Simulation summary

Ga5Yb3O12 garnet | HSE | formation energy: -2.54 eV/atom